DFT results

| Formula | Space group | Method | Result |
|---|---|---|---|
| Co4PtNi2 | Cm | r2SCAN | volume of the unit cell 162.6 Å³; number of formula units Z 2; volume per atom 11.61 Å³ |
| LaAuAl | P-6m2 | r2SCAN | cell volume (3 atoms) 72.98 Å³ |
| La2ZnSe4 | P21/m | r2SCAN+rVV10 | unit-cell volume (14 atoms) 368.1 Å³; volume per atom 26.29 Å³ |
| Fe2Pd3Ag3 | P4mm | EAM (force field) | unit-cell volume (Z = 1) 119.6 Å³; volume per atom 14.95 Å³ |
| Na2MnF5 | P4/m | r2SCAN+U | cell volume V 123.4 Å³; number of formula units Z 1 |
| ZrTa2NbN4 | Cmmm | PBE | unit-cell volume (16 atoms) 176.9 Å³ |
| Ti3CrMo2N6 | P-6 | AM05 | unit-cell volume (Z = 1) 119.3 Å³ |
| YAgS2 | Pmm2 | MS0 | volume of the conventional unit cell 85.23 Å³; number of formula units Z 1 |
| wurtzite zinc monosulfide | P63mc | PBEsol | conventional cell volume 77.07 Å³; number of formula units Z 2 |
| TaZn2 | Fd-3m | revPBE | unit-cell volume (24 atoms) 365.6 Å³ |
| ScVB4 | P6/mmm | PET-OMAD-S (machine-learned potential) | unit cell volume (6 atoms) 51.77 Å³; volume per atom 8.628 Å³ |
| V4O3F9 | P1 | r2SCAN+U | cell volume 399.4 Å³; number of formula units Z 2 |
| InGa5P6 | P31m | SCAN+rVV10 | conventional cell volume 250.7 Å³; number of formula units Z 1 |
| Cu8Ag | I4/mmm | optPBE-vdW | unit cell volume (18 atoms) 231.1 Å³; volume per atom 12.84 Å³ |
| Tl2NpGeS4 | P2/m | r2SCAN+rVV10 | cell volume V 201.4 Å³; number of atoms in the cell 8 |
| KSrMg4 | F-43m | MS0 | volume of the unit cell (Z = 4) 785.8 Å³ |